Task: estimate the r2SCAN+rVV10 result for BiSb2Te3 (space group P-3m1) (remark: without LO-TO splitting).
Answer: top zone-centre optical mode 176 1/cm

Q: What does r²SCAN give for monoclinic Tl$_3$Sc$_2$VS$_6$ (space group #12)?
A: The effective density of states at the valence band edge at room temperature is 7.9e+18 cm^-3, the VB1–VB2 splitting in the spin channel of the VBM is 0.30 eV and the energy separation between the spin-up and spin-down valence-band maxima is 0.02 eV.

Task: estimate the r2SCAN + spin-orbit coupling result for orthorhombic Na$_2$BaBr$_4$ (space group #63).
Answer: valence-band spin-splitting energy 0.00 meV, valence-band spin-splitting strength α$_v$ 0.00 eV Å, conduction band spin-splitting energy 0.00 meV and CB spin-splitting coefficient α 0.00 eV Å

Q: What does LDA give for hexagonal Ti$_2$PtPdGa$_2$ (space group #187) (pressurized to 12 GPa)?
A: The atomic volume is 13.6 Å³ per atom.

Q: What does r2SCAN+U give for tetragonal Rb$_2$CuNiCl$_6$ (space group #139)?
A: The theoretical minimum direct energy gap is 1.09 eV.

Q: What does r²SCAN give for tetragonal EuMg$_2$H$_6$ (space group #123)?
A: The opaque-surface solar absorptance α$_{sol}$ is 87 %, the luminous transmittance of a 10 nm thick film is 82 %, the width of the hyperbolic frequency range is 0.00 eV and the ⟨ε$_2$^inter⟩ (800–2500 nm) is 1.5.

Q: What does r²SCAN give for orthorhombic LaMg$_5$Ni (space group #63)?
A: The 44 component of the elastic stiffness tensor in Voigt notation is 24.5 GPa, the 55 component of the elastic stiffness tensor in Voigt notation is 48.9 GPa and the 66 component of the elastic stiffness tensor in Voigt notation is 30.3 GPa.

Q: What does r2SCAN+DMFT at 600 K with U = 11 eV give for monoclinic NiAlO$_2$ (space group #11) (u: 11.0, double counting: following, bands: r2scan, kelvin: 600)?
A: The proportion of states on the magnetic ions at the poorer edge of the DMFT band gap, defined as 0 if the gap is absent or set by a broad band is 0.00 %.

Task: estimate the r²SCAN result for A15 trichromium silicide.
Answer: bulk modulus K 147 GPa

Task: estimate the r2SCAN+rVV10 and r2SCAN result for hexagonal WMoSeS$_3$ (space group #187).
Answer: hole–LO-phonon Fröhlich coupling α$_h$ 0.014, binding energy E$_{pol}$ of a hole polaron 0.55 meV and polaron-renormalised hole mass 0.74 m₀

Task: estimate the r²SCAN result for hexagonal Mg$_5$Pd (space group #189).
Answer: average QTAIM charge of Mg 1.26 e and average QTAIM charge of Pd -4.19 e

Q: What does r2SCAN+rVV10 give for tetragonal Ag$_5$AlS$_4$ (space group #82)?
A: The theoretical band gap is 0.85 eV.

Q: What does r²SCAN give for the 193Ir Mössbauer parameters of orthorhombic Ir$_7$Zn$_5$B$_3$ (space group #51)?
A: The ⟨δ⟩ relative to Ir metal is -0.69 mm/s.

Task: estimate the r2SCAN+rVV10 result for I4/mmm Pa(110) on I41/amd BaCu2O2(100).
Answer: minimum interfacial distance 2.19 Å and interface dipole (ID) 1.49 eV

Q: What does r²SCAN give for tetragonal CsRh$_3$O$_6$ (space group #76) (remark: the magnetic order is undecided)?
A: The highest magnetic moment on any atom is 0.34 μB, the J$_s$ is 0.09 T, the absolute DOS spin polarization at E$_F$ is 16 % and the energy of the lowest non-ferromagnetic order relative to the ferromagnetic state is 2 meV per magnetic atom.

Task: estimate the PBEsol+D3(BJ) result for orthorhombic Mg$_3$Te$_2$Se (space group #71).
Answer: wavenumber of the lowest-lying optical phonon at the Brillouin zone centre (negative if imaginary) 72.38 1/cm